the beryllium uranium oxide Be<sub>2</sub>UO<sub>5</sub> (#166) was studied in r2SCAN+rVV10, where its volume of the unit cell (hexagonal axes, 24 atoms) equals 272.2 Å³. the zirconium platinum antimonide Zr<sub>3</sub>Pt<sub>3</sub>Sb<sub>4</sub> (#220) was studied in r2SCAN+rVV10, where its cell volume V equals 834.0 Å³ and its number of formula units Z equals 4. the zinc beryllium selenide Zn<sub>3</sub>BeSe<sub>4</sub> (#215) was studied in HSE06+D3, where its unit-cell volume (Z = 1) equals 164.9 Å³. Zr8ZnCdGa2 (P422) was studied in OFR2, where its unit cell volume (12 atoms) equals 243.9 Å³ and its volume per atom equals 20.32 Å³.